Calculated properties

Q: What does hybrid DFT (HSE06) give for ordered CeZnAl2Si0.5Ge0.5 [Amm2, orthorhombic] (remark: doubtful)?
A: The atomic volume is 19.4 A^3/atom.

Task: estimate the DFT (r2SCAN) result for Ag2 Ti1 Zr2 [Cmmm, orthorhombic].
Answer: atomic volume 20.2 A^3/atom